At the SevenNet-l3i5 (machine-learned potential) level, RbKSc$_{2}$As$_{2}$O (#107) (remark: without LO-TO splitting) shows a highest phonon wavenumber at q = 0 (without LO–TO splitting) of 309 1/cm.

According to DFT (r2SCAN), Li$_{2}$AgSbS$_{4}$ (#82) (remark: without LO-TO splitting) has a highest phonon wavenumber at q = 0 (without LO–TO splitting) of 365 1/cm.

According to DFT (r2SCAN), V$_{3}$PdN (#221) (remark: without LO-TO splitting) has a highest phonon wavenumber at q = 0 (without LO–TO splitting) of 715 1/cm.

According to DFT (r2SCAN), In$_{2}$AsN (#123) (at 2 GPa) (remark: without LO-TO splitting) has a highest phonon wavenumber at q = 0 (without LO–TO splitting) of 270 1/cm.

According to hybrid DFT (HSE06), AgTlSe$_{2}$ (#166) (+2.4% (11$\bar{2}$0) biaxial strain, out-of-plane dimension fixed) (remark: doubtful: the cells may differ in a second way, such as a distortion that only some of them made, so their differences needn't come from the stated change; without LO-TO splitting) has a highest phonon wavenumber at q = 0 (without LO–TO splitting) of 172 1/cm.

According to MACE-MPA-0 (machine-learned potential), Pt$_{6}$FeCo$_{5}$ (#71) (remark: without LO-TO splitting) has a highest phonon wavenumber at q = 0 (without LO–TO splitting) of 190 1/cm.

According to PET-MAD-S 1.6 (machine-learned potential), Cu$_{2}$HfP$_{2}$ (#164) (remark: without LO-TO splitting) has a highest phonon wavenumber at q = 0 (without LO–TO splitting) of 367 1/cm.

According to DFT (r2SCAN), Pd7Se4 (P21212) (remark: without LO-TO splitting) has a highest phonon wavenumber at q = 0 (without LO–TO splitting) of 258 1/cm.